In8CuAg3 (P422, no. 89), neutral V_Ag defect (site 3 of 3), 24-atom supercell, referenced to the pure elements / N12 (remark: doubtful: it includes the strain energy of another functional's geometry) / defect formation energy: 0.65 eV
NiMnTi2Si2(1 1 2) surface (P21/m, no. 11) / r2SCAN+rVV10 / WF: 4.61 eV
NiTlAsO4 (R-3, no. 148) / HSE06 / calculated VBM–CBM gap: 4.50 eV
C46Si24H19N11 glass (ρ = 2.777 g/cm³) / r2SCAN+rVV10 (remark: a learned potential made the glass) / modulus of elasticity in tension: 272.313 GPa / CN_avg: 3.662 / average bond length: 1.720 Å / E_form: 0.053 eV atom⁻¹ / pressure: 9.581 GPa